Computed values

- tetragonal Yb2Eu2Bi2O (I4/mmm), under biaxial strain of +4.5% in the (001) plane: DFT (PBEsol) (remark: doubtful: the average over energy may be far from the value at the Fermi level itself, and can even change the other way) mean density of states in a window of roughly ±0.2 eV centred on EF 1.348 states/eV per atom
- tetragonal RhPt3Cu2 (P4/mmm): r2SCAN meta-GGA (remark: metallic, and in good metals electrons carry most of the heat) bulk/shear modulus ratio 2.69, longitudinal wave velocity 4.57 km s⁻¹, transverse acoustic velocity 2.28 km s⁻¹, average sound speed v_avg 2.56 km s⁻¹, ΘD 317 K, κL,min 0.88 W/m-K
- orthorhombic BaYAgSe2S (Cmcm): r2SCAN and r2SCAN+rVV10 electronic part of the relative permittivity (εel) 6.42, ionic part of the relative permittivity 8.30, RI 2.53, linear birefringence 0.121, normal-incidence reflectivity from ε∞ 0.188, electronic polarisability 23.6 Å³ per formula unit
- tetragonal LiScAgGa (I-4m2): DFT (PBEsol) Γ-point frequency of the computational cell's topmost phonon branch 387.2 cm-1
- monoclinic C12H10CdN2O8 (P2/c): r2SCAN+rVV10 G 10.3 GPa, Young's modulus E 27.2 GPa, Poisson's ratio ν 0.32, mass density 2.20 g/cc, bulk modulus 23.0 GPa, universal anisotropy index A^U 2.3
- hexagonal YNi2Sn (P63/mmc): r2SCAN meta-GGA Re(ε) at 633 nm -3.3, ε2 at 633 nm 12
- In3Ga4P3Sb4 (R3m), +2.25% uniaxial strain along [0001]: BEEF-vdW volume 29.4 Å^3/atom
- rhombohedral Sr2SeCl2 (R-3m): r2SCAN+rVV10 electron affinity (EA) of a single layer 2.67 eV, layer thickness between outermost atomic planes 6.41 angstrom, lattice strain on going from bulk to free-standing monolayer -0.1 %, center-to-center distance between adjacent layers in the bulk 9.18 angstrom, closest interlayer contact distance 3.79 angstrom